First-principles data

compound	symmetry	theory	result
tin dioxide	P6_222, #180	DFT (PBE)	cell volume (9 atoms) 209.0 Å³; volume per atom 23.22 Å³
HfCr5P3	P21/m	r2SCAN meta-GGA	unit cell volume 239.4 Å³; number of atoms in the cell 18; volume per atom 13.30 Å³
CCdFKO3	P-6m2, #187	r2SCAN meta-GGA	cell volume V (7 atoms) 98.06 Å³
Co2NiPtSi4	Pm, #6	DFT (PBEsol)	unit-cell volume 99.15 Å³; number of atoms in the cell 8
Co8FeS5Se3	I4mm, #107	DFT (PBEsol)	volume of the conventional unit cell (34 atoms) 476.7 Å³
PtV	P4/nmm, #129	DFT (PBEsol)	cell volume (4 atoms) 56.71 Å³
GaPd	Pnma, #62	PET-OMat-S (machine-learned potential)	unit-cell volume 126.0 Å³; number of atoms in the cell 8; volume per atom 15.75 Å³
cubic perovskite cesium cadmium bromide	Pm-3m, #221	DFT (PBEsol)	unit cell volume 164.9 Å³; number of atoms in the cell 5
vanadium monoxide	Pmmn, #59	HSEsol	volume of the conventional unit cell 37.96 Å³; number of atoms in the cell 4; volume per atom 9.490 Å³
FeMnF4	Cmmm	DFT (PBE)	unit-cell volume (12 atoms) 155.6 Å³
Ge2SSe7SiSn	P1, #1	revPBE0	conventional cell volume 361.0 Å³; number of formula units Z 1
RuPS	P21/c	r2SCAN meta-GGA	unit cell volume 180.4 Å³; number of formula units Z 4
C3Na2O4Ti5	R-3m, #166	r2SCAN meta-GGA	unit cell volume (hexagonal axes, Z = 3) 434.3 Å³
Cl4LaRb	Pnma, #62	r2SCAN+rVV10	unit cell volume (24 atoms) 655.4 Å³; volume per atom 27.31 Å³
Al2In6N7P	Cm, #8	PET-OMat-S (machine-learned potential)	conventional cell volume (Z = 2) 503.0 Å³; volume per atom 15.72 Å³
B3GaSb4	Amm2, #38	PET-OMat-S (machine-learned potential)	cell volume 337.7 Å³; number of formula units Z 2
HfSSe	P2_1/m, #11	DFT-LDA	conventional cell volume (6 atoms) 132.5 Å³
Hg6Mn4Ni9	P4/m, #83	r2SCAN meta-GGA	unit cell volume (Z = 1) 276.6 Å³; volume per atom 14.56 Å³
NiO4Sr3	Immm, #71	r2SCAN+U+rVV10	cell volume 235.5 Å³; number of atoms in the cell 16
AsIn4P3	Amm2, #38	GFN1-xTB (tight binding)	cell volume V 430.7 Å³; number of formula units Z 2
aluminum thiophosphate	I-4, #82	DFT-LDA	volume of the conventional unit cell 248.1 Å³; number of formula units Z 2
C2SiSn	P-4m2, #115	DFT (PBE)	conventional cell volume 52.93 Å³; number of formula units Z 1; volume per atom 13.23 Å³
CaLaSeS	R3m	r2SCAN+rVV10	unit cell volume (hexagonal axes, Z = 3) 304.8 Å³
Sr2NiCuP2	P-6m2	HSE06 hybrid DFT	cell volume 122.0 Å³; number of atoms in the cell 6
AsBePSn	I2_12_12_1, #24	HSE03	conventional cell volume 334.9 Å³; number of formula units Z 4
lithium indium tungstate	C2/c, #15	r2SCAN meta-GGA	volume of the unit cell (Z = 4) 553.9 Å³
Ca4IrO6	R-3c, #167	HSE06 hybrid DFT	cell volume V (hexagonal axes) 842.2 Å³; number of atoms in the cell 66
CoFe2Ni2	Imm2, #44	DFT (PBE)	volume of the conventional unit cell 112.4 Å³; number of atoms in the cell 10; volume per atom 11.24 Å³
La2NiPdPt8	P6/mmm, #191	r2SCAN meta-GGA	volume of the unit cell 435.8 Å³; number of atoms in the cell 24
ScMnRu2C	P4/mmm	r2SCAN meta-GGA	unit cell volume 65.85 Å³; number of formula units Z 1; volume per atom 13.17 Å³
HfMgSc2	P4/mmm, #123	r2SCAN meta-GGA	cell volume (4 atoms) 93.68 Å³; volume per atom 23.42 Å³
Sr2ZnTeO6	Fm-3m	DFT (PBEsol)	cell volume V (40 atoms) 498.5 Å³